Simulation summary

r²SCAN predicts that Ag2MgSnS4 (I-4) has a temperature derivative of the valence band maximum energy at 300 K without thermal expansion of 0.07 meV/K, a zero-point renormalization of the valence band maximum at fixed lattice parameters of 48 meV and a phonon-induced shift of the valence band top at T = 300 K in a fixed cell of 48 meV.

r²SCAN gives iridium pernitride (P2₁/c) a fixed-lattice dE_CBM/dT at 300 K of -0.11 meV/K, a CBM ZPR (fixed lattice) of -23 meV and a CBM renormalization at 300 K without thermal expansion of -46 meV.

r²SCAN predicts that chalcopyrite GaAlAs2 (I-42d) has a fixed-lattice dE_CBM/dT at 300 K of -0.22 meV/K, a CBM ZPR (fixed lattice) of -35 meV and a CBM renormalization at 300 K without thermal expansion of -81 meV.